DFT results

1. AgCu3Co4O12 (Im-3): r2SCAN+U d_NN(Cu–O) 1.84 Å, d_NN(Co–O) 1.90 Å, d_NN(Ag–O) 2.54 Å
2. La₅Rh₃Ga₂ (I2₁3, no. 199): r2SCAN meta-GGA d_NN(Rh–Ga) 2.68 Å, d_NN(La–Rh) 2.83 Å
3. C9H12O3S (P21): r2SCAN+rVV10 d_NN(H–O) 0.98 Å, d_NN(C–H) 1.08 Å, d_NN(C–O) 1.22 Å, distance between nearest carbon atoms 1.37 Å, d_NN(C–S) 1.72 Å
4. Ba9SrCa2 (P4/mmm): r2SCAN meta-GGA distance between nearest barium atoms 4.30 Å, d_NN(Ba–Ca) 4.30 Å, d_NN(Ba–Sr) 4.37 Å
5. Li2HgSiO4 (I-42m): r2SCAN meta-GGA d_NN(Si–O) 1.64 Å, d_NN(Li–O) 1.98 Å, d_NN(Hg–O) 2.25 Å
6. Tl3VSe4 (I-43m): r2SCAN+rVV10 d_NN(V–Se) 2.28 Å, d_NN(Tl–Se) 3.16 Å
7. Ba3Pd2Zn3 (Cmcm): r2SCAN meta-GGA d_NN(Pd–Zn) 2.62 Å, d_NN(Ba–Zn) 3.24 Å
8. TlInCr₂O₈·2H₂O (C2/m, no. 12): r2SCAN meta-GGA d_NN(O–H) 0.98 Å, d_NN(Cr–O) 1.61 Å, d_NN(In–O) 2.13 Å, d_NN(Tl–O) 2.78 Å